1. Ba3SeO6 (R-3, rhombohedral): DFT (r2SCAN) rms vibrational amplitude of barium along a single axis at T = 298 K 0.106 Å, rms vibrational amplitude of selenium along a single axis at T = 298 K 0.074 Å, rms vibrational amplitude of oxygen along a single axis at T = 298 K 0.140 Å
2. ordered Mg0.5Cd0.5SnAs2 (I-4, tetragonal): r²SCAN+rVV10 rms vibrational amplitude of magnesium along a single axis at T = 298 K 0.125 Å, rms vibrational amplitude of cadmium along a single axis at T = 298 K 0.133 Å, rms vibrational amplitude of tin along a single axis at T = 298 K 0.106 Å, rms vibrational amplitude of arsenic along a single axis at T = 298 K 0.109 Å
3. Cd2GeP4 (Pnma): DFT (r2SCAN) rms vibrational amplitude of cadmium along a single axis at T = 298 K 0.117 Å, rms vibrational amplitude of germanium along a single axis at T = 298 K 0.090 Å, rms vibrational amplitude of phosphorus along a single axis at T = 298 K 0.094 Å
4. Cs3Ga2F9 (P6_3/mmc, hexagonal): DFT (r2SCAN) rms vibrational amplitude of cesium along a single axis at T = 298 K 0.144 Å, rms vibrational amplitude of gallium along a single axis at T = 298 K 0.118 Å, rms vibrational amplitude of fluorine along a single axis at T = 298 K 0.144 Å